[r²SCAN+rVV10] Fm-3m HfN(100) deposited on Imma BaAg2(011): interface separation energy = 1.23 J/m2, minimum distance across the interface d_min = 2.54 Å, contact potential across the interface = -0.0838 eV